Calculated properties

An oxygen vacancy in CaFe2O4-type CaGa2O4 was studied in the study of a defect (r²SCAN, against HSE06's band edges), where its energy to form one oxygen vacancy in the most reducing (O-poor) limit, with the Fermi level at the centre of the band gap equals 0.32 eV.